Simulation summary

r²SCAN run on LaAgAl2 (R-3m) finished: CIELAB lightness L* = 82, a* value = 2, CIELAB yellow-blue coordinate b* = 1, C* value in CIELAB color space = 2
r²SCAN+rVV10 run on melt-quenched amorphous BC:H (8 at.% B, 86 at.% C and 6 at.% H, 3.199 g/cc) (remark: a learned potential made the glass; the glass is under strong stress; this method failed its lab check; its conductivities tend to be low) finished: 600 K thermal conductivity by the Allen-Feldman (AF) method = 3.70 W/(m K)